Simulation summary

At the r²SCAN shifted to the HSE06 gap level, Cd2 F1 O4 P1 (C2/c) shows a long-wavelength refractive index of 1.69, a high-frequency dielectric constant of 2.85, a n at 589 nm of 1.70, a static electronic birefringence of 0.019, a birefringence value (Δn) at λ = 589 nm of 0.021 and an Abbe number of 58. According to r²SCAN, Ag2RuF6 (C2/m) has an energy offset ΔE to the next same-spin valence band of 0.58 eV. According to HSEsol, As3 B2 In2 Sb1(010) (Cm) (7.4 Å thin film) (remark: doubtful: this k-mesh is coarse for a metal) has an E_vac − E_CBM of 4.20 eV. At the BLYP level, Ga1 In4 P5 (R-3m) (constrained to the In4GaAs5 lattice) (remark: doubtful) shows a near-Fermi-level density of states (DOS, window half-width ≈ 0.2 eV) of 0.592 states/eV per atom. According to r²SCAN+rVV10, Cu1 Ga1 Ge1 Te4 (I-4) has a u_rms,∥c(Cu, 298 K) of 0.129 angstrom, a root-mean-square displacement of copper perpendicular to the c axis at 298 K of 0.125 angstrom, a u_rms,∥c(Ga, 298 K) of 0.110 angstrom, a root-mean-square displacement of gallium perpendicular to the c axis at 298 K of 0.119 angstrom, a u_rms,∥c(Ge, 298 K) of 0.105 angstrom and a root-mean-square displacement of germanium perpendicular to the c axis at 298 K of 0.106 angstrom. At the r²SCAN+rVV10 level, IrSi(010)/ScF3(110) shows a shortest interatomic distance across the interface of 1.68 angstrom and an interface dipole (ID) of -1.74 eV. At the r²SCAN+SOC level, hole-type charge carriers in Bi6 Ca1 O20 V4 (P-1) shows a S (900 K, doping 1e+18 cm⁻³) of 748 μV/K, a S (900 K, doping 1e+19 cm⁻³) of 550 μV/K, a S (900 K, doping 1e+20 cm⁻³) of 351 μV/K and a S (900 K, doping 1e+21 cm⁻³) of 150 μV/K. According to r²SCAN, Dy2 In1 O1 Sc1 (P4/mmm) has a net magnetization of 1.84 μB per atom.